{"formula": "MnAsSe4", "sg": "No. 12", "case": "temp. 600 K", "xc": "r2SCAN+rVV10", "median MFP of heat-carrying phonons [nm]": 20, "median speed of heat-carrying phonons [km/s]": 2.3, "median phonon scattering time for heat-carrying modes [ps]": 7.3}
{"formula": "NiMn4O8", "sg": "C2/m", "case": "at 600 K", "xc": "r2SCAN+U", "median MFP of heat-carrying phonons [nm]": 16, "median speed of heat-carrying phonons [km/s]": 4.0, "median phonon scattering time for heat-carrying modes [ps]": 3.7}
{"formula": "Sr2Zn2O2TeSe", "sg": "No. 156", "case": "temp. 300 K", "xc": "r²SCAN", "median MFP of heat-carrying phonons [nm]": 18, "median speed of heat-carrying phonons [km/s]": 2.0, "median phonon scattering time for heat-carrying modes [ps]": 9.5}
{"formula": "Rb4CuSi2O7", "sg": "No. 2", "case": "temp. 300 K", "xc": "r²SCAN", "median MFP of heat-carrying phonons [nm]": 3.7, "median speed of heat-carrying phonons [km/s]": 2.1}
{"formula": "Sr3CaS4", "sg": "Cmmm", "case": "at 600 K", "xc": "r2SCAN+rVV10", "median MFP of heat-carrying phonons [nm]": 29, "median speed of heat-carrying phonons [km/s]": 2.7, "median phonon scattering time for heat-carrying modes [ps]": 9.8}
{"formula": "SrCu(SeO3)2", "sg": "No. 15", "case": "temp. 300 K", "xc": "r²SCAN", "median MFP of heat-carrying phonons [nm]": 15, "median speed of heat-carrying phonons [km/s]": 2.0, "median phonon scattering time for heat-carrying modes [ps]": 7.1}
{"formula": "ZnBe3Se4", "sg": "P-43m", "case": "at 300 K", "xc": "r²SCAN", "median MFP of heat-carrying phonons [nm]": 170, "median speed of heat-carrying phonons [km/s]": 2.8, "median phonon scattering time for heat-carrying modes [ps]": 54}
{"formula": "Al2Si4O10(O2)", "sg": "P-1", "case": "at 300 K", "xc": "r2SCAN+rVV10", "median MFP of heat-carrying phonons [nm]": 39, "median speed of heat-carrying phonons [km/s]": 4.2, "median phonon scattering time for heat-carrying modes [ps]": 7.7}
{"formula": "ScGaTeO6", "sg": "No. 163", "case": "temp. 600 K", "xc": "r²SCAN", "median MFP of heat-carrying phonons [nm]": 21, "median speed of heat-carrying phonons [km/s]": 3.7, "median phonon scattering time for heat-carrying modes [ps]": 5.3}
{"formula": "Cd4ZnTe5", "sg": "R3m", "case": "at 300 K", "xc": "r2SCAN+rVV10", "median MFP of heat-carrying phonons [nm]": 110, "median speed of heat-carrying phonons [km/s]": 1.6, "median phonon scattering time for heat-carrying modes [ps]": 55}
{"formula": "PbZrO3", "sg": "P21/c", "case": "at 300 K", "xc": "r²SCAN", "median MFP of heat-carrying phonons [nm]": 29, "median speed of heat-carrying phonons [km/s]": 2.1, "median phonon scattering time for heat-carrying modes [ps]": 16}
{"formula": "Sr2MgBiSb", "sg": "No. 36", "case": "temp. 300 K", "xc": "r2SCAN+rVV10", "median MFP of heat-carrying phonons [nm]": 29, "median speed of heat-carrying phonons [km/s]": 1.6, "median phonon scattering time for heat-carrying modes [ps]": 15}